Simulation summary

Compound, Space group, Case, Method, Remark, ΔHf (EF = E_VBM + Eg/2) [eV]
Ca3In2O12Si3, "Ia-3d, cubic", "H_{i}, in the growth that favours it most", r2SCAN with HSE06 band edges, -, 1.15
O5Sn2Zn, "Cmcm, orthorhombic", "Sn_{Zn}, in the growth that favours it most", r2SCAN with HSE06 band edges, further charges may be stable, -1.89